Simulation summary

We ran r2SCAN on Rb$_{4}$Nb$_{2}$Si$_{8}$O$_{23}$ in P$\bar{1}$, triclinic and found that its electronic dielectric constant is 2.68, its ionic permittivity is 5.85, its refractive index n is 1.64, its optical birefringence is 0.028, its normal-incidence reflectivity from ε$_{∞}$ is 0.058 and its electronic polarizability is 46.9 Å³ per formula unit.
When the titanium vanadium oxide Ti$_{2}$V$_{2}$O$_{7}$ in C2/m, monoclinic is calculated with r2SCAN+U and HSE06 (remark: has imaginary modes), the electronic dielectric constant is 4.61, the refractive index n is 2.15, the optical birefringence is 0.091, the normal-incidence reflectivity from ε$_{∞}$ is 0.133, the electronic polarizability is 17.4 Å³ per formula unit and the ω$_{LO}$,max is 1047 1/cm.
We ran r2SCAN on Mg$_{3}$SeS$_{2}$ in Cc, monoclinic and found that its electronic dielectric constant is 3.93, its ionic permittivity is 2.50, its refractive index n is 1.98, its optical birefringence is 0.002, its normal-incidence reflectivity from ε$_{∞}$ is 0.109 and its electronic polarizability is 16.9 Å³ per formula unit.
We ran HSE06 on Y3SbO7 in Cmcm and found that its electronic dielectric constant is 3.74, its refractive index n is 1.93, its optical birefringence is 0.007, its normal-incidence reflectivity from ε$_{∞}$ is 0.101 and its electronic polarizability is 16.6 Å³ per formula unit.
We ran r2SCAN on Dy$_{3}$CuSiSe$_{7}$ in P6$_{3}$, hexagonal and found that its electronic dielectric constant is 8.03, its ionic permittivity is 8.25, its refractive index n is 2.83, its optical birefringence is 0.062, its normal-incidence reflectivity from ε$_{∞}$ is 0.229 and its electronic polarizability is 46.1 Å³ per formula unit.
Experiment gives CaCl2 (hydrophilite, Pnnm) a refractive index of 1.605 (at 589 nm). When CaCl2 in P42/mnm is calculated with r2SCAN and r2SCAN+rVV10 (remark: has imaginary modes), the electronic dielectric constant is 2.66, the refractive index n is 1.63, the optical birefringence is 0.025, the normal-incidence reflectivity from ε$_{∞}$ is 0.058, the electronic polarizability is 7.15 Å³ per formula unit and the ω$_{LO}$,max is 327 1/cm.
We ran HSE06 on SrMn$_{2}$(PO$_{4}$)$_{2}$ in P$\bar{1}$, triclinic and found that its electronic dielectric constant is 2.76, its refractive index n is 1.66, its optical birefringence is 0.015, its normal-incidence reflectivity from ε$_{∞}$ is 0.062 and its electronic polarizability is 15.2 Å³ per formula unit.
We ran r2SCAN on Au$_{2}$B$_{2}$Se$_{3}$S in C2, monoclinic (remark: has imaginary modes) and found that its electronic dielectric constant is 10.4, its refractive index n is 3.22, its optical birefringence is 0.230, its normal-incidence reflectivity from ε$_{∞}$ is 0.277, its electronic polarizability is 26.2 Å³ per formula unit and its ω$_{LO}$,max is 606 1/cm.
When NaSr$_{4}$Sb$_{3}$O$_{12}$ in P2$_{1}$/c, monoclinic is calculated with HSE06, the electronic dielectric constant is 3.56, the refractive index n is 1.89, the optical birefringence is 0.006, the normal-incidence reflectivity from ε$_{∞}$ is 0.095 and the electronic polarizability is 29.4 Å³ per formula unit.
We ran HSE06 on K$_{4}$GeO$_{4}$ (potassium orthogermanate) in P$\bar{1}$, triclinic and found that its electronic dielectric constant is 2.50, its refractive index n is 1.58, its optical birefringence is 0.014, its normal-incidence reflectivity from ε$_{∞}$ is 0.051 and its electronic polarizability is 13.1 Å³ per formula unit.
When YScGe$_{2}$O$_{7}$ in C2, monoclinic is calculated with r2SCAN, the electronic dielectric constant is 3.47, the ionic permittivity is 7.67, the refractive index n is 1.86, the optical birefringence is 0.046, the normal-incidence reflectivity from ε$_{∞}$ is 0.091 and the electronic polarizability is 15.5 Å³ per formula unit.
We ran r2SCAN on the strontium indium aluminum fluoride SrInAlF$_{6}$ in P312, trigonal (remark: has imaginary modes) and found that its electronic dielectric constant is 2.32, its refractive index n is 1.52, its optical birefringence is 0.018, its normal-incidence reflectivity from ε$_{∞}$ is 0.043, its electronic polarizability is 11.6 Å³ per formula unit and its ω$_{LO}$,max is 631 1/cm.